Calculated properties

Ba3Sr2Ti5O15 (C2/m) | r2SCAN+D3 | volume of the unit cell: 615.0 Å³ | number of formula units Z: 2 | volume per atom: 12.30 Å³